With SevenNet-l3i5 (machine-learned potential), we obtain for BaSr2CaS4 [Cmmm, #65] a unit cell volume (16 atoms) of 449.4 Å³. Calculations on VCoSi [Pnma, #62] with PBE yield a volume of the unit cell of 144.4 Å³, a number of formula units Z of 4 and a volume per atom of 12.04 Å³. With r2SCAN, we obtain for PuNi3-type PrNi3 a volume of the unit cell (hexagonal axes, 36 atoms) of 539.3 Å³. Calculations on CdS [P6_3mc, #186] with LDA yield a volume of the unit cell of 290.6 Å³ and a number of atoms in the cell of 12. Calculations on USeS [P-62m, #189] with r2SCAN yield a unit cell volume (9 atoms) of 199.3 Å³. Calculations on Mn5Ga2C3 [R-3m] with PBEsol yield a unit cell volume (hexagonal axes) of 304.9 Å³ and a number of formula units Z of 3. With BEEF-vdW, we obtain for Ta8Co3NiAl12 [R-3m] a unit-cell volume (hexagonal axes, 72 atoms) of 1068 Å³. Calculations on Nb4InZnC2 [P-6m2] with BEEF-vdW yield a unit cell volume of 123.3 Å³, a number of atoms in the cell of 8 and a volume per atom of 15.42 Å³. Calculations on ordered Cd0.75Hg0.25S [Cm, #8] with Stillinger-Weber (force field) yield a unit-cell volume (16 atoms) of 398.6 Å³. Calculations on Pt3GaSi2 [P21/m] with r2SCAN yield a unit cell volume (12 atoms) of 184.0 Å³. With PBEsol, we obtain for La2CoIrGe2 [P-4m2] a volume of the conventional unit cell of 123.6 Å³ and a number of formula units Z of 1. Calculations on rock-salt LaSe with r2SCAN yield a unit cell volume of 227.5 Å³, a number of atoms in the cell of 8 and a volume per atom of 28.44 Å³. With PET-MAD-S 1.6 (machine-learned potential), we obtain for Pd3S2 [R32, #155] a cell volume (hexagonal axes) of 260.6 Å³ and a number of atoms in the cell of 15. Calculations on Rb2NdTbS4 [P2/m, #10] with r2SCAN+rVV10 yield a volume of the conventional unit cell (Z = 1) of 224.9 Å³. Calculations on Ti3TcO [P4/nmm, #129] with PBEsol yield a cell volume (Z = 2) of 128.5 Å³. Calculations on Fe3Co4Ga [Im-3m, #229] with r2SCAN yield a volume of the unit cell (16 atoms) of 183.5 Å³ and a volume per atom of 11.47 Å³. Calculations on Ba2Mn4Pb3Ge [Amm2, #38] with HSE06 (remark: not the ground state) yield a unit cell volume of 558.1 Å³ and a number of atoms in the cell of 20. Calculations on Sr8SiGe3O16 [P1, #1] with HSE06 yield a volume of the conventional unit cell of 414.1 Å³ and a number of formula units Z of 1. With PBEsol, we obtain for TlSbHf2O6 [Amm2, #38] a volume of the conventional unit cell (20 atoms) of 279.1 Å³. With rigid-ion Morse (force field), we obtain for GeSi2O6 [C2, #5] a unit-cell volume (18 atoms) of 247.4 Å³. Calculations on B20 RuSi with r2SCAN+rVV10 yield a cell volume V of 103.5 Å³, a number of formula units Z of 4 and a volume per atom of 12.94 Å³. Calculations on A15 Nb3Sn [Pm-3n, #223] with PET-OMAD-S (machine-learned potential) yield a cell volume V (Z = 2) of 145.4 Å³. With r2SCAN, we obtain for PdCu4Ga [P-3m1] a cell volume of 75.30 Å³ and a number of formula units Z of 1. Calculations on Fe2S3 [R-3c, #167] with PBEsol yield a volume of the conventional unit cell (hexagonal axes, 30 atoms) of 397.4 Å³ and a volume per atom of 13.25 Å³. Calculations on InAlP2 [P3m1] with GFN1-xTB (tight binding) yield a unit cell volume of 95.24 Å³, a number of atoms in the cell of 4 and a volume per atom of 23.81 Å³. Calculations on Ta3Al5 [Cmmm] with r2SCAN yield a volume of the unit cell of 258.8 Å³ and a number of formula units Z of 2. With PET-OMAD-S (machine-learned potential), we obtain for rock-salt RbBr [Fm-3m, #225] a cell volume V of 320.7 Å³ and a number of formula units Z of 4. With PET-OMat-S (machine-learned potential), we obtain for KRhS2 [C2/m, #12] a conventional cell volume of 165.0 Å³ and a number of atoms in the cell of 8. Calculations on In5GaP2Sb4 [Cm, #8] with HSE06 yield a conventional cell volume of 734.0 Å³ and a number of atoms in the cell of 24. With r2SCAN+U, we obtain for SrPbCu4O4 [P2/c, #13] a unit cell volume of 304.6 Å³ and a number of formula units Z of 2. Calculations on MnFePdNi5 [Amm2, #38] with PBE yield a unit-cell volume of 190.4 Å³ and a number of atoms in the cell of 16. With r2SCAN, we obtain for Sr3Ag4Sn4 [Immm, #71] a unit cell volume of 579.5 Å³ and a number of atoms in the cell of 22.